First-principles data

Task: estimate the HSE06 + spin-orbit coupling result for holes in CsAuTe [Pmma].
Answer: absolute Seebeck coefficient S(T = 600 K) at doping level N = 1e+18 cm⁻³ 571 μV K⁻¹, absolute Seebeck coefficient S(T = 600 K) at doping level N = 1e+19 cm⁻³ 375 μV K⁻¹, absolute Seebeck coefficient S(T = 600 K) at doping level N = 1e+20 cm⁻³ 194 μV K⁻¹ and absolute Seebeck coefficient S(T = 600 K) at doping level N = 1e+21 cm⁻³ 61 μV K⁻¹

Q: What does r2SCAN + spin-orbit coupling give for electron transport in Sr<sub>6</sub>BiAlB<sub>6</sub>O<sub>18</sub> [R-3] (remark: The electrons are so heavy that they may hop rather than move in bands, which the calculation assumes)?
A: The absolute Seebeck coefficient S(T = 600 K) at doping level N = 1e+18 cm⁻³ is -731 μV K⁻¹, the absolute Seebeck coefficient S(T = 600 K) at doping level N = 1e+19 cm⁻³ is -532 μV K⁻¹, the absolute Seebeck coefficient S(T = 600 K) at doping level N = 1e+20 cm⁻³ is -332 μV K⁻¹ and the absolute Seebeck coefficient S(T = 600 K) at doping level N = 1e+21 cm⁻³ is -118 μV K⁻¹.

Task: estimate the r2SCAN + spin-orbit coupling result for electron transport in strontium boride [Pm-3m] (remark: The undoped crystal's own electrons and holes change the coefficient by 10 μV/K or more up to 10¹⁹ per cm³ at 300 K, up to 10²⁰ at 600 K and up to 10²⁰ at 900 K, and the second set's often at heavier doping and lower temperature too. Those values, of which some even have their sign reversed, hang on the gap, and on giving electrons and holes the same relaxation time. r2SCAN usually makes a gap too narrow. HSE06 gives these bands a gap of 0.41 eV).
Answer: absolute Seebeck coefficient S(T = 600 K) at doping level N = 1e+18 cm⁻³ 8 μV K⁻¹, absolute Seebeck coefficient S(T = 600 K) at doping level N = 1e+19 cm⁻³ -16 μV K⁻¹ and absolute Seebeck coefficient S(T = 600 K) at doping level N = 1e+20 cm⁻³ -111 μV K⁻¹

Task: estimate the r2SCAN + spin-orbit coupling result for electron transport in Ba<sub>3</sub>RhC<sub>3</sub>N<sub>3</sub> [P6<sub>3</sub>/m] (remark: The undoped crystal's own electrons and holes change the coefficient by 10 μV/K or more up to 10¹⁸ per cm³ at 600 K and up to 10¹⁹ at 900 K, and the second set's often at heavier doping and lower temperature too. Those values hang on the gap, and on giving electrons and holes the same relaxation time. r2SCAN usually makes a gap too narrow. HSE06 gives these bands a gap of 0.97 eV).
Answer: absolute Seebeck coefficient S(T = 600 K) at doping level N = 1e+18 cm⁻³ -363 μV K⁻¹, absolute Seebeck coefficient S(T = 600 K) at doping level N = 1e+19 cm⁻³ -353 μV K⁻¹, absolute Seebeck coefficient S(T = 600 K) at doping level N = 1e+20 cm⁻³ -172 μV K⁻¹ and absolute Seebeck coefficient S(T = 600 K) at doping level N = 1e+21 cm⁻³ -40 μV K⁻¹

Task: estimate the r2SCAN + spin-orbit coupling result for electron transport in tetragonal yttrium oxide fluoride [P4/nmm].
Answer: absolute Seebeck coefficient S(T = 600 K) at doping level N = 1e+18 cm⁻³ -510 μV K⁻¹, absolute Seebeck coefficient S(T = 600 K) at doping level N = 1e+19 cm⁻³ -314 μV K⁻¹ and absolute Seebeck coefficient S(T = 600 K) at doping level N = 1e+20 cm⁻³ -136 μV K⁻¹